Simulation summary

| Compound | Symmetry | Functional | Remark | Result |
|---|---|---|---|---|
| tetragonal NiHf₂O₅ | I4/m, No. 87 | PBE | - | unit cell volume (Z = 4) 345.9 Å³ |
| tetragonal NbCo₅Ga₄ | P4/mmm, No. 123 | r2SCAN | - | unit cell volume 123.1 Å³; number of formula units Z 1 |
| TiZn₂ Laves phase | - | r2SCAN | - | unit cell volume 177.0 Å³; number of atoms in the cell 12; volume per atom 14.75 Å³ |
| rhombohedral Sc₃AlN₄ | R3̄m, No. 166 | r2SCAN | - | unit cell volume (hexagonal axes) 254.3 Å³; number of atoms in the cell 24 |
| α-quartz germanium dioxide | - | rigid-ion Morse (force field) | - | unit cell volume 149.6 Å³; number of formula units Z 3 |
| alpha-germanium telluride | R3m, No. 160 | r2SCANh | - | unit cell volume (hexagonal axes, 6 atoms) 168.8 Å³ |
| monoclinic Hf₃TaS₂Se₆ | P2/m, No. 10 | rVV10 | - | unit cell volume (12 atoms) 290.1 Å³; volume per atom 24.17 Å³ |
| BaNi7Sn12 | Im-3 | r2SCAN | - | unit cell volume (40 atoms) 872.0 Å³ |
| orthorhombic PbAl₂ZrO₆ | Imm2, No. 44 | SevenNet-l3i5 (machine-learned potential) | - | unit cell volume 217.0 Å³; number of atoms in the cell 20 |
| monoclinic Pb₂Ge₃O₈ | C2/m, No. 12 | PBEsol | - | unit cell volume 349.4 Å³; number of atoms in the cell 26 |
| tetragonal TiPt₂Cu | P4/mmm, No. 123 | MACE-MPA-0 (machine-learned potential) | - | unit cell volume 59.24 Å³; number of formula units Z 1; volume per atom 14.81 Å³ |
| Sb3B5N8 | P3m1 | PBE+D3(BJ) | - | unit cell volume (16 atoms) 187.4 Å³ |
| tetragonal NbCu₄ | I4/m, No. 87 | AM05 | - | unit cell volume 127.0 Å³; number of formula units Z 2; volume per atom 12.70 Å³ |
| monoclinic SnTi₂Se₆ | C2/m, No. 12 | r2SCAN+rVV10 | - | unit cell volume 435.8 Å³; number of formula units Z 2 |
| orthorhombic Ni₂MnFe | Pmm2, No. 25 | MEAM (force field) | - | unit cell volume (12 atoms) 139.2 Å³ |
| tetragonal Y₂Ga₃N₅ | I4/mmm, No. 139 | PET-OMat-S (machine-learned potential) | - | unit cell volume (Z = 2) 244.1 Å³; volume per atom 12.21 Å³ |
| chalcopyrite magnesium germanium arsenide | - | LDA | - | unit cell volume (Z = 4) 383.8 Å³ |
| orthorhombic chromium arsenide | Pnma, No. 62 | B3LYP | - | unit cell volume (Z = 4) 141.5 Å³ |
| palmierite-type Ba₃Nb₂O₈ | R3̄m, No. 166 | r2SCAN | - | unit cell volume (hexagonal axes, 39 atoms) 679.0 Å³; volume per atom 17.41 Å³ |
| tetragonal zirconium silicate | I4₁/amd, No. 141 | r2SCAN | - | unit cell volume 261.6 Å³; number of formula units Z 4 |
| tetragonal MgPd₂Ag | P4/mmm, No. 123 | HSE06 | - | unit cell volume 64.01 Å³; number of formula units Z 1 |
| monoclinic HfZrS₆ | Pm, No. 6 | HSE06+D3 | - | unit cell volume 157.3 Å³; number of formula units Z 1 |
| monoclinic La₆NbNi | P2₁/m, No. 11 | r2SCAN | - | unit cell volume (16 atoms) 504.0 Å³ |
| cubic nickel disilicide | Fm3̄m, No. 225 | HSE06 | - | unit cell volume 155.8 Å³; number of atoms in the cell 12; volume per atom 12.98 Å³ |
| orthorhombic TiZr₂HfSi₄ | Pmm2, No. 25 | PET-OMat-S (machine-learned potential) | - | unit cell volume (8 atoms) 138.5 Å³ |
| orthorhombic MoPtCo | Cmmm, No. 65 | PBEsol | - | unit cell volume (12 atoms) 160.7 Å³ |
| Li4MnFe3As4O16 | Pm | CHGNet 0.3.0 (machine-learned potential) | not the ground state | unit cell volume 330.5 Å³; number of formula units Z 1 |
| HfIrZn2 | Pmmn | r2SCAN | - | unit cell volume (8 atoms) 123.8 Å³ |
| monoclinic SiGe | Cm, No. 8 | PBE | - | unit cell volume (12 atoms) 264.5 Å³; volume per atom 22.04 Å³ |
| orthorhombic NpCmPo₆ | Amm2, No. 38 | r2SCAN+rVV10 | - | unit cell volume (16 atoms) 543.4 Å³ |
| orthorhombic gadolinium aluminate | - | rVV10 | - | unit cell volume (Z = 4) 215.0 Å³; volume per atom 10.75 Å³ |
| Na2MoCl3Br3 | R3m | PET-OMat-S (machine-learned potential) | - | unit cell volume (hexagonal axes, 27 atoms) 838.9 Å³ |